GaIn3Sb4 in I-42m
functional: r2SCAN+rVV10
electron mass (in the ab plane): 0.018 m_e
electron mass (along c): 0.019 m_e

Ga5AlAs4Bi2 in P3m1
functional: HLE17
theoretical band gap: 0.00 eV

Fe6NbP4 in P-6m2
functional: DFT (r2SCAN)
elastic constant (C11): 288 GPa
elastic constant (C12): 83.3 GPa
elastic constant (C13): 104 GPa
elastic constant (C33): 314 GPa
elastic constant (C44): 103 GPa

CoHPO4·H2O in R-3
functional: r2SCAN+U shifted to the HSE06 gap
onset of direct absorption at 1 per μm: 5.61 eV
theoretical onset above band gap: 0.76 eV
onset of direct absorption at 10 per μm: 7.34 eV
direct absorption at 589 nm: 0.00 per μm
efficiency of an ideal solar cell 0.5 μm thick by direct absorption: 0.0 %

Sn2HgMgP4 in I-4
functional: r2SCAN and r2SCAN+rVV10
largest Pockels coefficient: 4.29 pm/V
largest n3r: 146 pm/V
largest n3r over the permittivity along the field: 10.6 pm/V

PbCdTeO6 in P312
functional: r2SCAN+rVV10
hole mass (harmonic mean over directions): 1.348 m_e

TiKCl3 in P1, (01-1) face, top layer K2Cl3, then K and, on the other side, top layer K3Cl3, then Cl
functional: r2SCAN+U+rVV10
mean surface energy: 0.18 J/m²
mean tensile surface stress averaged over directions: 0.0 N/m

Sc6Mg2N in Fm-3m, (111) face, film thickness 5.2 Å
functional: hybrid DFT (HSE06)
density of states within about 0.2 eV of the Fermi level: 0.951 states/eV per atom

FeMnSe2 in I-42d
functional: hybrid DFT (HSE06)
volume: 24.8 Å³ per atom

tetragonal CsO2, (001) in-plane biaxial strain of +2.4%
functional: optB88-vdW
remark: doubtful: the average over energy may be far from the value at the Fermi level itself, and can even change the other way
density of states within about 0.2 eV of the Fermi level: 2.326 states/eV per atom

NiMnSi in P-62m
functional: DFT (r2SCAN)
mean interband ε2 from 800 to 2500 nm: 33

Hg0.1875Cd0.8125Se0.0625Te0.9375/HgxCd1−xTe (x = 0.5625) heterojunction, pseudomorphic on CdTe(110)
functional: HSE06 with spin–orbit coupling
electron barrier from the first layer into the second: -0.317 eV
hole barrier from the first layer into the second: -0.205 eV
theoretical first layer's gap: 0.838 eV
theoretical second layer's gap: 0.316 eV

TlF3·H2O in C2/m
functional: hybrid DFT (HSE06)
theoretical least direct gap: 4.03 eV

In2S3 in C2/m
functional: hybrid DFT (HSE06)
theoretical least direct gap: 1.45 eV
theoretical band gap with spin-orbit coupling: 1.44 eV
expt.: In2S3 (I41/amd): band gap = 2.1 eV; In2S3 (β, tetragonal, spinel type, I41/amd): smallest direct gap = 2.03 eV

Cs3AsS3 in R3m
functional: TASK
remark: doubtful
hole mass (harmonic mean over directions): 3.109 m_e

Ni3LaB in Imma
functional: DFT (r2SCAN)
electrons per atom (filled shells, La 5d): 2.3
band centre from the Fermi level (filled shells, La 5d): -2.56 eV
electrons per atom (filled shells, La 4f): 0.2
band centre from the Fermi level (filled shells, La 4f): -1.85 eV
electrons per atom (filled shells, Ni 3d): 8.8
band centre from the Fermi level (filled shells, Ni 3d): -2.11 eV

Rh2CeSi in Cmcm
functional: DFT (r2SCAN)
shear modulus: 50.3 GPa
Young's modulus: 134 GPa
Poisson ratio: 0.33
density: 8.51 g/cm³
hydrostatic bulk modulus: 135 GPa
universal anisotropy index: 0.44

Ge3Te2 in P-3m1
functional: r2SCAN+rVV10
volume: 28.1 Å³ per atom

Co2Zr2TaN5 in P-1
functional: DFT (r2SCAN)
volume: 10.8 Å³ per atom

Al2Au2SeS3 in C2
functional: MACE-MPA-0 (machine-learned potential)
lowest optical phonon at the zone centre (negative if imaginary): -37.99 cm⁻¹

SnAlBa in P-6m2
functional: DFT (r2SCAN)
field gradient Vzz (Ba): 1.85 ×10²¹ V/m²
field gradient's asymmetry (Ba): 0.00
quadrupole coupling size (Ba): 10.6 MHz
highest NQR line (Ba): 5.29 MHz
field gradient Vzz (Al): -0.18 ×10²¹ V/m²
field gradient's asymmetry (Al): 0.00

NaK2RbI4 in P2/m
functional: r2SCAN+rVV10
energy above hull: 22 meV/atom
cohesive energy: 2.82 eV/atom
density: 3.43 g/cm³
formation energy with spin-orbit coupling: -1.605 eV/atom

Co2Zr3Sc in Pmc2_1
functional: DFT (r2SCAN)
field gradient Vzz (Sc): -2.14 ×10²¹ V/m²
field gradient's asymmetry (Sc): 0.96
quadrupole coupling size (Sc): 11.4 MHz
highest NQR line (Sc): 2.20 MHz

SnInCl3 in R3c
functional: hybrid DFT (HSE06)
theoretical least direct gap: 3.77 eV
theoretical band gap with spin-orbit coupling: 3.65 eV
theoretical least direct gap with spin-orbit coupling: 3.72 eV